Calculated properties

Crystal & Space group & System & Theory & Remark & S (600 K, doping 1e+18 cm⁻³) [μV/K] & S (600 K, doping 1e+19 cm⁻³) [μV/K] & S (600 K, doping 1e+20 cm⁻³) [μV/K] & S (600 K, doping 1e+21 cm⁻³) [μV/K] \\
\hline
triclinic Ag$_2$Mo$_2$O$_7$ & - & n-type carriers & HSE06 + SOC & - & -755 & -556 & -359 & -169 \\
CaGe(BO$_3$)$_2$ & R$\bar{3}$, no. 148 & hole-type charge carriers & r2SCAN + SOC & - & 869 & 671 & 472 & 276 \\
BaWO$_4$-II & - & hole-type charge carriers & HSE06 + SOC & The holes are so heavy that they may hop rather than move in bands, which the calculation assumes & 760 & 562 & 364 & 174 \\
ZnGa$_2$Te$_3$S & P1, no. 1 & hole-type charge carriers & r2SCAN + SOC & - & 565 & 371 & 205 & 99 \\